Crystal, Space group, Theory, Remark, Result
Zr4PdAg, Cmmm, optB88-vdW, -, unit-cell volume 248.0 Å³; number of formula units Z 2
K8Au2O3, "C2/m, #12", r²SCAN+rVV10, -, conventional cell volume 808.6 Å³; number of atoms in the cell 26
CaSrHfTiO6, "F-43m, #216", MACE-MPA-0 (machine-learned potential), -, unit cell volume 518.9 Å³; number of formula units Z 4; volume per atom 12.97 Å³
FrICl2, "R-3m, #166", r2SCAN meta-GGA, -, "volume of the conventional unit cell (hexagonal axes, 12 atoms) 451.1 Å³; volume per atom 37.59 Å³"
NaAc2RuSe6, "Fm-3m, #225", PET-OMat-S (machine-learned potential), not the ground state, conventional cell volume 1039 Å³; number of atoms in the cell 40
AsPO4, "Cm, #8", r2SCAN meta-GGA, -, unit cell volume (12 atoms) 156.8 Å³
uvarovite (Ca3Cr2Si3O12), -, optB88-vdW, -, unit cell volume 1749 Å³; number of atoms in the cell 160
ZrNiAl-type YPdAl, -, r2SCAN meta-GGA, -, cell volume (Z = 3) 178.8 Å³
Y2AlN3, "P63mc, #186", DFT (PBEsol), -, unit cell volume (Z = 2) 183.9 Å³
BaLa3Te4, Pm-3m, r²SCAN+rVV10, -, cell volume V (Z = 1) 284.3 Å³; volume per atom 35.54 Å³
aluminum selenide, "Cmc21, #36", r2SCAN meta-GGA, -, cell volume 512.0 Å³; number of formula units Z 4; volume per atom 25.60 Å³
YBeVO4, "Pnma, #62", r2SCAN meta-GGA, -, unit cell volume 309.4 Å³; number of atoms in the cell 28
SrMgSnSe4, Fdd2, r2SCAN meta-GGA, -, unit cell volume 6552 Å³; number of atoms in the cell 224
In4CO4, "Cmc21, #36", r2SCAN meta-GGA, -, volume of the conventional unit cell 668.5 Å³; number of formula units Z 4; volume per atom 18.57 Å³
ZrTi4N5, "C2/m, #12", r2SCAN meta-GGA, -, unit cell volume 200.8 Å³; number of formula units Z 2
Mg6TeSeO12, "R-3, #148", SevenNet-l3i5 (machine-learned potential), -, volume of the unit cell (hexagonal axes) 663.5 Å³; number of formula units Z 3
magnesium telluride, "R3m, #160", DFT-LDA, -, unit cell volume (hexagonal axes) 780.1 Å³; number of atoms in the cell 24
Co3CrO8, "Cc, #9", r²SCAN+U, -, volume of the conventional unit cell (48 atoms) 462.2 Å³
C10H14DyN3O10, "P-1, #2", r²SCAN+rVV10, -, volume of the conventional unit cell 756.2 Å³; number of atoms in the cell 76
nickel silicate hydroxide, "P31m, #157", r2SCAN meta-GGA, -, cell volume (Z = 1) 176.2 Å³
rock-salt TiN, Fm-3m, r²SCAN+rVV10, -, unit cell volume 75.43 Å³; number of atoms in the cell 8; volume per atom 9.429 Å³
PbPSe3, "P21/c, #14", vdW-DF2, -, volume of the conventional unit cell 590.2 Å³; number of atoms in the cell 20
HfMoV2S8, P2/m, DFT-LDA, -, volume of the unit cell 201.5 Å³; number of formula units Z 1; volume per atom 16.79 Å³
LuScTa2O8, "P2, #3", DFT (PBEsol), -, volume of the conventional unit cell 143.9 Å³; number of atoms in the cell 12
TlInP2S6, "P21, #4", DFT (PBEsol), -, unit cell volume 501.1 Å³; number of atoms in the cell 20
theta-alumina, -, PET-MAD-S 1.6 (machine-learned potential), -, cell volume V (20 atoms) 187.3 Å³
cubic sodium antimonide, -, r²SCAN+rVV10, -, volume of the conventional unit cell (Z = 4) 409.8 Å³
TiV2Ir5, "Ibam, #72", DFT (PBE), -, unit cell volume 460.5 Å³; number of formula units Z 4
AcSCl, "F-43m, #216", DFT (PBEsol), -, volume of the conventional unit cell 336.6 Å³; number of atoms in the cell 12
MgTaRuCu, "F-43m, #216", PET-OMAD-S (machine-learned potential), -, unit cell volume 235.6 Å³; number of formula units Z 4
Hf3TiS4Se4, Pm, SevenNet-0+D3(BJ) (machine-learned potential), -, unit cell volume 261.7 Å³; number of formula units Z 1
MnPoI6, "P-31m, #162", r²SCAN+U+rVV10, -, cell volume (Z = 1) 326.5 Å³